First-principles data

* tetragonal Sc5CuAl4 [P4/mmm, no. 123]: r²SCAN stiffness coefficient c11 126 GPa, stiffness coefficient c12 50.6 GPa, stiffness coefficient c13 73.9 GPa, stiffness coefficient c33 91.7 GPa, stiffness coefficient c44 84.7 GPa, stiffness coefficient c66 76.3 GPa
* triclinic Ti2Ta4Nb5 [P-1, no. 2]: r²SCAN stiffness coefficient c45 3.2 GPa, stiffness coefficient c46 5.5 GPa, stiffness coefficient c56 -3.0 GPa
* monoclinic BeGeAsP [Cc, no. 9]: r²SCAN stiffness coefficient c11 178 GPa, stiffness coefficient c12 21.6 GPa, stiffness coefficient c13 51.0 GPa, stiffness coefficient c22 178 GPa, stiffness coefficient c23 50.9 GPa, stiffness coefficient c33 151 GPa
* GdScGeH [I4/mmm]: r²SCAN stiffness coefficient c11 147 GPa, stiffness coefficient c12 41.8 GPa, stiffness coefficient c13 46.9 GPa, stiffness coefficient c33 134 GPa, stiffness coefficient c44 67.3 GPa, stiffness coefficient c66 65.2 GPa
* orthorhombic magnesium silicon nitride [Pna21, no. 33]: r²SCAN stiffness coefficient c44 132 GPa, stiffness coefficient c55 93.7 GPa, stiffness coefficient c66 140 GPa
* monoclinic In5Ga2Sn2 [C2/m, no. 12]: r²SCAN stiffness coefficient c46 -6.2 GPa
* Fe2CoAlC [P4/mmm]: r²SCAN stiffness coefficient c11 347 GPa, stiffness coefficient c12 90.1 GPa, stiffness coefficient c13 75.8 GPa, stiffness coefficient c33 358 GPa, stiffness coefficient c44 65.0 GPa, stiffness coefficient c66 80.6 GPa
* orthorhombic Pt5Zn2Ge [Pbam, no. 55]: r²SCAN stiffness coefficient c11 275 GPa, stiffness coefficient c12 146 GPa, stiffness coefficient c13 179 GPa, stiffness coefficient c22 326 GPa, stiffness coefficient c23 181 GPa, stiffness coefficient c33 298 GPa
* monoclinic CuAu2Te4 [C2/m, no. 12]: r²SCAN stiffness coefficient c11 96.9 GPa, stiffness coefficient c12 60.8 GPa, stiffness coefficient c13 59.9 GPa, stiffness coefficient c22 109 GPa, stiffness coefficient c23 67.0 GPa, stiffness coefficient c33 83.6 GPa
* monoclinic Ge2Ta2O8(SO4) [Cc, no. 9]: r²SCAN stiffness coefficient c46 -11.0 GPa
* orthorhombic Mg3Zn2Ga9 [Immm, no. 71]: r²SCAN stiffness coefficient c44 2.2 GPa, stiffness coefficient c55 8.4 GPa, stiffness coefficient c66 0.5 GPa
* monoclinic Cu2CoF6 [C2/m, no. 12]: r2SCAN+U stiffness coefficient c46 8.0 GPa